DFT results

[PET-OMat-S (machine-learned potential)] tetragonal LaP₂Ru₂ (I4/mmm, #139): cell volume = 178.0 Å³, number of formula units Z = 2, volume per atom = 17.80 Å³
[r²SCAN] tetragonal CoI₄Na₂ (I4̄2m, #121): unit cell volume = 629.6 Å³, number of atoms in the cell = 14
[r²SCAN] orthorhombic AlIn₂O₄ (Cmcm, #63): volume of the unit cell = 1540 Å³, number of atoms in the cell = 112
[PBEsol] orthorhombic IrO₄Ru (Cmmm, #65): volume of the unit cell (Z = 2) = 125.4 Å³
[PBEsol] monoclinic As₈NbTaW₂ (Cm, #8): unit cell volume = 412.9 Å³, number of formula units Z = 2, volume per atom = 17.20 Å³
[r²SCAN] monoclinic Ba₃CaF₂N₂ (Cm, #8): volume of the conventional unit cell = 332.0 Å³, number of formula units Z = 2
[PET-OMat-S (machine-learned potential)] orthorhombic Ag₂CuInS₄ (Ama2, #40): conventional cell volume (Z = 4) = 718.2 Å³
[r²SCAN] hexagonal CGaHfNb (P6₃mc, #186): volume of the conventional unit cell (Z = 2) = 121.7 Å³
[PBEsol] La2CuZnSi2 (P-6m2): volume of the unit cell (6 atoms) = 127.6 Å³
[r²SCAN] cubic Ni₂P (Fm3̄m, #225): cell volume V (12 atoms) = 140.8 Å³
[r²SCAN] monoclinic Co₄Ge₄TaV₃ (Pm, #6): unit cell volume (12 atoms) = 154.7 Å³
[LDA] orthorhombic OS₂Sb₂ (Cmc2₁, #36): unit-cell volume = 406.4 Å³, number of atoms in the cell = 20
[r²SCAN] CsPbBi (Pc): conventional cell volume = 531.5 Å³, number of atoms in the cell = 12
[MS-B86bl] tetragonal Mo₃TaTi₂ (P4/mmm, #123): unit cell volume = 96.09 Å³, number of formula units Z = 1, volume per atom = 16.01 Å³
[r²SCAN] monoclinic B₄Ce₂Ir₃Ru₃ (P2/m, #10): cell volume (12 atoms) = 159.8 Å³
[PBEsol] hexagonal CMgN₂ (P6₃/mmc, #194): conventional cell volume (8 atoms) = 86.53 Å³, volume per atom = 10.82 Å³
[PBE] cubic Ag₂AlCo (Fm3̄m, #225): cell volume (Z = 4) = 243.3 Å³
[r²SCAN] CaAg2F8 (P4/mcc): unit-cell volume = 330.2 Å³, number of formula units Z = 2
[r²SCAN+rVV10] monoclinic Nb₂S₅ (P2₁/m, #11): unit cell volume = 272.7 Å³, number of formula units Z = 2
[r²SCAN+rVV10] orthorhombic Ga₄NP₃ (Amm2, #38): unit cell volume (16 atoms) = 283.4 Å³, volume per atom = 17.71 Å³
[r²SCAN+rVV10] tetragonal Cs₂H₂Pd (I4/mmm, #139): volume of the conventional unit cell (Z = 2) = 257.7 Å³
[WC] trigonal C₂ClSc₃ (P3̄m1, #164): cell volume (6 atoms) = 87.35 Å³
[PBE+D3(BJ)] monoclinic SSeTa (P2/m, #10): volume of the conventional unit cell = 122.0 Å³, number of atoms in the cell = 6
[CHGNet 0.3.0+D3(BJ) (machine-learned potential)] orthorhombic C₅H₁₀CdN₄O₄S₂ (P2₁2₁2₁, #19): conventional cell volume = 1130 Å³, number of atoms in the cell = 104
[PET-OMAD-S+D3(BJ) (machine-learned potential)] chalcopyrite MgSiN2 (I-42d): unit-cell volume (Z = 4) = 166.6 Å³
[r²SCAN+rVV10] monoclinic Br₅Hg₂Tl (P2₁/m, #11): volume of the unit cell = 505.1 Å³, number of formula units Z = 2
[revTPSS] tetragonal PtTa₂W₂ (P4/nmm, #129): unit cell volume (Z = 2) = 163.0 Å³
[r²SCAN] tetragonal AsNdRh (I4₁md, #109): unit-cell volume (12 atoms) = 254.0 Å³
[PET-OMat-S (machine-learned potential)] tetragonal Pb₄SSe₃ (P4/mmm, #123): unit-cell volume = 234.5 Å³, number of atoms in the cell = 8
[PBEsol] orthorhombic Co₃Pd₅ (Pmm2, #25): unit cell volume = 105.8 Å³, number of formula units Z = 1
[r²SCAN] tetragonal Al₂CuPd (P4/mmm, #123): unit cell volume = 54.40 Å³, number of formula units Z = 1, volume per atom = 13.60 Å³
[revPBE] anduoite (As₂Ru): unit cell volume = 104.2 Å³, number of formula units Z = 2